{"formula": "Y2SnSe4", "sg": "C2/m, no. 12", "xc": "HSE06", "theoretical lowest direct bandgap [eV]": 1.83, "theoretical band gap with SOC [eV]": 1.20, "theoretical smallest direct gap including spin–orbit coupling (SOC) [eV]": 1.79}
{"formula": "K2LaYO4", "sg": "P2/m, no. 10", "case": "+1.12% [010]/[001] shear strain", "xc": "HSE06+BSE", "refractive index at 589 nm including excitonic effects": 1.993}
{"formula": "AgNi2VSe4", "sg": "P-42m, no. 111", "xc": "r²SCAN", "silver 4d density of states at the Fermi energy per eV per silver atom": 0.036, "nickel 3d density of states at the Fermi energy per eV per nickel atom": 0.97, "vanadium 3d density of states at the Fermi energy per eV per vanadium atom": 0.50, "selenium 4p density of states at the Fermi energy per eV per selenium atom": 0.20}
{"formula": "Ho5S7", "sg": "C2/m, no. 12", "xc": "r²SCAN", "ħω_p [eV]": 2.2, "square root of the mean-square Fermi velocity [×10⁶ m/s]": 0.62, "logarithmic average phonon frequency ω_log [meV]": 15, "coupling-weighted RMS phonon energy [meV]": 20, "λ⟨(ħω)²⟩ [meV²]": 110, "energy below which phonons contribute 50% of the EPC constant λ [meV]": 14}
{"formula": "ordered In0.75Al0.25Sb", "sg": "P-43m, no. 215", "case": "T = 300 K", "xc": "r2SCAN+rVV10", "cubic anharmonic force as a percentage of the harmonic force at classical thermal displacements": 18, "four-phonon scattering as a percentage of all scattering of heat-carrying phonons": 20, "coherence contribution to lattice thermal conductivity in percent": 1}
{"formula": "Ba9La2S12", "sg": "C2/m, no. 12", "xc": "r2SCAN+rVV10", "m_h* (3° from a*) [mₑ]": 3.3, "hole effective mass along the b axis [mₑ]": 3.6, "hole band mass in a direction inclined at 3° to [001] [mₑ]": 5.7}
{"formula": "NiPd2Te2", "sg": "P21/m", "xc": "r²SCAN", "mean atomic volume [Å3/atom]": 19}
{"formula": "Nd2Co2Al", "sg": "P4/mbm, no. 127", "case": "face: (0 0 1)", "xc": "a learned potential, on slabs that it relaxed and DFT didn't", "Wulff-averaged surface energy from slabs optimized by a machine learning interatomic potential without DFT relaxation [J m-2]": 1.30, "percentage area of the dominant form in the equilibrium habit, from slabs optimised with a machine-learned interatomic potential and not DFT [%]": 29, "Wulff shape flatness (MLIP-relaxed slabs, no DFT relaxation)": 1.02, "elongation of the Wulff construction from slabs optimized with a machine learning interatomic potential but not with DFT": 1, "Wulff particle sphericity Ψ (surface slabs relaxed by a machine-learning force field, not DFT)": 0.98, "A({001})/A_total in the Wulff construction (slabs relaxed by MLIP only, not DFT) [%]": 4}
{"formula": "CaPtIn3", "sg": "Pnma, no. 62", "xc": "r²SCAN", "theoretical bandgap energy [eV]": 0.0}
{"formula": "YPdSi2", "sg": "Pnma", "xc": "r²SCAN", "unscreened free-carrier plasma energy ħω_p [eV]": 3.49, "smallest principal Drude plasma energy ħω_p [eV]": 3.02, "energy of the lowest-lying plasmon [eV]": 16.38, "percentage of solar radiation absorbed by an opaque slab [%]": 48, "daylight transmission at 10 nm thickness [%]": 24, "energy width ΔE of the hyperbolic window [eV]": 0.00}
{"formula": "Ba3SrTi4O12", "sg": "I4mm", "case": "(100) surface", "xc": "r²SCAN", "surface energy γ [J m-2]": 1.2}
{"formula": "SrAu2Sn2", "sg": "C2/m, no. 12", "xc": "r²SCAN", "reflectivity (450 nm) [%]": 54, "reflectivity (550 nm) [%]": 46, "reflectivity (633 nm) [%]": 51, "reflectivity (650 nm) [%]": 52}